Simulation summary

BaNiO2 (Cmcm) by HSE06, with r²SCAN's spin-orbit correction → computed band gap in the photodiode 2.68 eV
SrCu2O2 (I4_1/amd) by HSE06, with r²SCAN's spin-orbit correction → computed band gap in the photodiode 3.07 eV
ordered CdSe0.25S0.75 (I-42m) by HSE06, with r²SCAN's spin-orbit correction → computed band gap in the photodiode 1.92 eV
RhIrSe3 (R3c), wavelength: 980, thickness: 1500, diameter: 20, bias: 2, gap: HSE06, bands: hse06 by HSE06, with r²SCAN's spin-orbit correction → computed band gap in the photodiode 0.49 eV
NbS2Cl2 (C2/m) by HSE06, with r²SCAN's spin-orbit correction → computed band gap in the photodiode 2.40 eV
Cu2ZnSiSe2S2 (C2) by HSE06, with r²SCAN's spin-orbit correction → computed band gap in the photodiode 2.05 eV
diindium pentatelluride(I) by HSE06, with r²SCAN's spin-orbit correction → computed band gap in the photodiode 1.23 eV
dysprosium oxysulfate (C2/c) by HSE06, without spin-orbit coupling (remark: 4f levels left out) → computed band gap in the photodiode 7.09 eV